o-hafnium(IV) oxide (space group Pca21, No. 29), Y-Sr pair (Y_{Hf}–Sr_{Hf}) by PBE0 => binding energy of the complex for Sr_{Hf} (q = 0) + Y_{Hf} (q = -1) -> (Sr_{Hf}–Y_{Hf}) (q = -1) (energy released on pairing) 0.19 eV, binding energy of the complex for Sr_{Hf} (q = -2) + Y_{Hf} (q = -1) -> (Sr_{Hf}–Y_{Hf}) (q = -3) (energy released on pairing) -0.31 eV
α-aluminum(III) oxide, Hf-C pair (Hf_{Al}–C_{Al}) by HSE06 (remark: C_Al–Hf_Al(-3) has rearranged away from the named sites; the host may rearrange around C_Al–Hf_Al(-3); the host may rearrange around C_Al(-3)) => binding energy of the complex for C_{Al} (q = -3) + Hf_{Al} (q = 0) -> (C_{Al}–Hf_{Al}) (q = -3) (energy released on pairing) 3.01 eV
diamond (carbon), Be-Al pair (Be_{C}–Al_{C}) by HSE06 => binding energy of the complex for Al_{C} (q = 0) + Be_{C} (q = +1) -> (Al_{C}–Be_{C}) (q = +1) (energy released on pairing) 5.53 eV, binding energy of the complex for Al_{C} (q = 0) + Be_{C} (q = 0) -> (Al_{C}–Be_{C}) (q = 0) (energy released on pairing) 5.07 eV, binding energy of the complex for Al_{C} (q = -1) + Be_{C} (q = 0) -> (Al_{C}–Be_{C}) (q = -1) (energy released on pairing) 4.69 eV
wurtzite GaN (space group P63mc), Fe on Ga's site next to interstitial Li by r2SCAN => binding energy of the complex for Fe_{Ga} (q = 0) + Li_{i} (q = +1) -> (Fe_{Ga}–Li_{i}) (q = +1) (energy released on pairing) 0.06 eV, binding energy of the complex for Fe_{Ga} (q = -1) + Li_{i} (q = +1) -> (Fe_{Ga}–Li_{i}) (q = 0) (energy released on pairing) 0.82 eV
alpha-quartz silicon(IV) oxide, Cu-Mg pair (Cu_{i}–Mg_{Si}) by PBE0 (remark: the host may rearrange around Mg_Si–Cu_i(-3); Mg_Si–Cu_i(-3) may not be converged; Mg_Si–Cu_i can rearrange into a lower defect; the host may rearrange around Cu_i(-1)) => binding energy of the complex for Mg_{Si} (q = -2) + Cu_{i} (q = -1) -> (Mg_{Si}–Cu_{i}) (q = -3) (energy released on pairing) -0.42 eV
cassiterite (tin(IV) oxide), oxygen divacancy (Vac_{O}–Vac_{O}) by r2SCAN => binding energy of the complex for Vac_{O} (q = +1) + Vac_{O} (q = +1) -> (Vac_{O}–Vac_{O}) (q = +2) (energy released on pairing) 1.52 eV
ZB indium monophosphide, Se-C pair (Se_{P}–C_{P}) by HSE06 => binding energy of the complex for C_{P} (q = -1) + Se_{P} (q = +1) -> (C_{P}–Se_{P}) (q = 0) (energy released on pairing) 0.33 eV
HfSiO4 (space group I41/amd), vacancy of Hf next to interstitial H by HSE06 (remark: v_Hf(-4) may not be converged) => binding energy of the complex for EF at midgap (energy released on pairing) 3.14 eV
2H-tungsten(IV) selenide, H-vacancy pair (H_{i}–Vac_{W}) by r2SCAN => binding energy of the complex for Vac_{W} (q = 0) + H_{i} (q = +1) -> (Vac_{W}–H_{i}) (q = +1) (energy released on pairing) 0.49 eV, binding energy of the complex for Vac_{W} (q = -1) + H_{i} (q = +1) -> (Vac_{W}–H_{i}) (q = 0) (energy released on pairing) 0.96 eV, binding energy of the complex for Vac_{W} (q = -2) + H_{i} (q = +1) -> (Vac_{W}–H_{i}) (q = -1) (energy released on pairing) 1.48 eV, binding energy of the complex for Vac_{W} (q = -2) + H_{i} (q = 0) -> (Vac_{W}–H_{i}) (q = -2) (energy released on pairing) 1.68 eV
ordered Hf0.5Zr0.5O2 (space group Pc, No. 7), Si-Mg pair (Si_{Hf}–Mg_{Hf}), an ordered alloy by HSE06 (remark: the host may rearrange around Mg_Hf–Si_Hf(0)) => binding energy of the complex for Mg_{Hf} (q = -1) + Si_{Hf} (q = +1) -> (Mg_{Hf}–Si_{Hf}) (q = 0) (energy released on pairing) 1.78 eV
zinc-blende Si0.5Ge0.5, vacancy-B pair (Vac_{Si}–B_{Si}), an ordered alloy by HSE06 (remark: B_Si–v_Si can rearrange into a lower defect; B_Si(-1) can rearrange into a lower defect) => binding energy of the complex for EF at midgap (energy released on pairing) 0.02 eV, binding energy of the complex for neutral pair from neutral constituents (energy released on pairing) 0.59 eV
indium gallium zinc oxide (space group P2/m, No. 10), vacancy-Zn pair (Vac_{Ga}–Zn_{Ga}), an ordered alloy by HSE06 (remark: the host may rearrange around Zn_Ga–v_Ga(0); the host may rearrange around v_Ga(0); v_Ga can rearrange into a lower defect) => binding energy of the complex for EF at midgap (energy released on pairing) 0.28 eV, binding energy of the complex for neutral pair from neutral constituents (energy released on pairing) 1.16 eV
anatase TiO2 (space group I41/amd), Mg on Ti's site next to interstitial H by HSE06 => binding energy of the complex for Mg_{Ti} (q = -2) + H_{i} (q = +1) -> (Mg_{Ti}–H_{i}) (q = -1) (energy released on pairing) 0.41 eV
beta-trisilicon tetranitride, Si-P pair (Si_{N}–P_{Si}) by r2SCAN (remark: P_Si–Si_N(0) can rearrange into a lower defect; P_Si–Si_N can rearrange into a lower defect) => binding energy of the complex for P_{Si} (q = +1) + Si_{N} (q = -1) -> (P_{Si}–Si_{N}) (q = 0) (energy released on pairing) 2.89 eV
diamond cubic elemental silicon (space group Fd-3m, No. 227), C-As pair (C_{Si}–As_{Si}) by r2SCAN => binding energy of the complex for As_{Si} (q = +1) + C_{Si} (q = 0) -> (As_{Si}–C_{Si}) (q = +1) (energy released on pairing) -0.55 eV
wurtzite aluminium nitride (space group P63mc, No. 186), Hf-C pair (Hf_{Al}–C_{N}) by HSE06 (remark: C_N(+5) may not be converged) => binding energy of the complex for EF at the VBM (energy released on pairing) -1.24 eV
cubic yttrium sesquioxide (space group Ia-3, No. 206), Zr-F pair (Zr_{Y}–F_{O}) by PBE0 => binding energy of the complex for F_{O} (q = +1) + Zr_{Y} (q = +1) -> (F_{O}–Zr_{Y}) (q = +2) (energy released on pairing) -0.40 eV, binding energy of the complex for F_{O} (q = 0) + Zr_{Y} (q = +1) -> (F_{O}–Zr_{Y}) (q = +1) (energy released on pairing) 0.15 eV, binding energy of the complex for F_{O} (q = -1) + Zr_{Y} (q = +1) -> (F_{O}–Zr_{Y}) (q = 0) (energy released on pairing) 0.50 eV, binding energy of the complex for F_{O} (q = -1) + Zr_{Y} (q = 0) -> (F_{O}–Zr_{Y}) (q = -1) (energy released on pairing) 0.36 eV, binding energy of the complex for F_{O} (q = -1) + Zr_{Y} (q = -1) -> (F_{O}–Zr_{Y}) (q = -2) (energy released on pairing) 0.15 eV
4H-carborundum, vacancy-N pair (Vac_{Si}–N_{C}) by HSE06 (remark: N_C–v_Si can rearrange into a lower defect; v_Si(-4) may not be converged; v_Si can rearrange into a lower defect) => binding energy of the complex for N_{C} (q = +1) + Vac_{Si} (q = -4) -> (N_{C}–Vac_{Si}) (q = -3) (energy released on pairing) 3.52 eV
alpha-germanium, Sn-Bi pair (Sn_{Ge}–Bi_{Ge}) by HSE06 => binding energy of the complex for EF at the VBM (energy released on pairing) -0.02 eV, binding energy of the complex for EF at midgap (energy released on pairing) -0.02 eV, binding energy of the complex for EF at the CBM (energy released on pairing) -0.02 eV, binding energy of the complex for neutral pair from neutral constituents (energy released on pairing) -0.02 eV
α-quartz germanium(IV) oxide, vacancy-N pair (Vac_{O}–N_{O}) by HSE06 (remark: N_O–v_O(+2) has rearranged away from the named sites; a lower state of N_O–v_O(+2) may be missing; the host may rearrange around N_O(+2)) => binding energy of the complex for Fermi level at the host's own trapped hole's level (energy released on pairing) -1.95 eV
hexagonal boron nitride, H-H pair (H_{i}–H_{i}) by HSE06 => binding energy of the complex for H_{i} (q = -1) + H_{i} (q = +1) -> (H_{i}–H_{i}) (q = 0) (energy released on pairing) 2.90 eV, binding energy of the complex for H_{i} (q = -1) + H_{i} (q = -1) -> (H_{i}–H_{i}) (q = -2) (energy released on pairing) -0.77 eV
zinc-blende gallium(III) antimonide (space group F-43m, No. 216), H-vacancy pair (H_{i}–Vac_{Sb}) by r2SCAN (remark: v_Sb–H_i can rearrange into a lower defect; v_Sb(-1) can rearrange into a lower defect; v_Sb can rearrange into a lower defect) => binding energy of the complex for Vac_{Sb} (q = -1) + H_{i} (q = +1) -> (Vac_{Sb}–H_{i}) (q = 0) (energy released on pairing) 1.72 eV
ZB gallium monoarsenide, H-vacancy pair (H_{i}–Vac_{Ga}) by r2SCAN (remark: v_Ga–H_i can rearrange into a lower defect; v_Ga can rearrange into a lower defect) => binding energy of the complex for Vac_{Ga} (q = -2) + H_{i} (q = +1) -> (Vac_{Ga}–H_{i}) (q = -1) (energy released on pairing) 1.92 eV, binding energy of the complex for Vac_{Ga} (q = -3) + H_{i} (q = +1) -> (Vac_{Ga}–H_{i}) (q = -2) (energy released on pairing) 2.14 eV
C-type scandium sesquioxide, H-H pair (H_{i}–H_{i}) by r2SCAN => binding energy of the complex for H_{i} (q = +1) + H_{i} (q = +1) -> (H_{i}–H_{i}) (q = +2) (energy released on pairing) -0.20 eV, binding energy of the complex for H_{i} (q = -1) + H_{i} (q = +1) -> (H_{i}–H_{i}) (q = 0) (energy released on pairing) 0.55 eV, binding energy of the complex for H_{i} (q = -1) + H_{i} (q = -1) -> (H_{i}–H_{i}) (q = -2) (energy released on pairing) -0.11 eV
monoclinic zirconium(IV) oxide, F-Nb pair (F_{i}–Nb_{Zr}) by r2SCAN (remark: Nb_Zr–F_i can rearrange into a lower defect; the host may rearrange around F_i(0); F_i can rearrange into a lower defect) => binding energy of the complex for Nb_{Zr} (q = +1) + F_{i} (q = 0) -> (Nb_{Zr}–F_{i}) (q = +1) (energy released on pairing) 0.02 eV
zincite (zinc monoxide), vacancy-S pair (Vac_{O}–S_{O}) by HSE06 => binding energy of the complex for S_{O} (q = 0) + Vac_{O} (q = +2) -> (S_{O}–Vac_{O}) (q = +2) (energy released on pairing) 0.13 eV, binding energy of the complex for S_{O} (q = 0) + Vac_{O} (q = 0) -> (S_{O}–Vac_{O}) (q = 0) (energy released on pairing) 0.10 eV